DFT results

r²SCAN predicts that LaRu2AsP [P4/nmm, No. 129] has a volumetric mass density of 8.05 g/cm³, an energy above the lowest-energy combination of other phases of 38 meV atom⁻¹, an atomisation energy per atom of 5.56 eV atom⁻¹ and a density of states at the Fermi level of 0.54 per eV per atom.
r2SCAN+U predicts that BeMoF6 [R-3, No. 148] has a volumetric mass density of 4.16 g/cm³ and an energy above the lowest-energy combination of other phases of 90 meV atom⁻¹.
r²SCAN gives Na2NiO2 [Cmc21, No. 36] a volumetric mass density of 3.90 g/cm³, an energy above the lowest-energy combination of other phases of -39 meV atom⁻¹ and an atomisation energy per atom of 3.88 eV atom⁻¹.
r2SCAN+D4 predicts that GeSiF8 [P-421m] has a volumetric mass density of 2.80 g/cm³ and an energy above the lowest-energy combination of other phases of 6 meV atom⁻¹.